Computed values

At the DFT-r2SCAN level, Ca4N2Se (Cmcm) shows a cell volume V of 555.7 Å³ and a number of atoms in the cell of 28.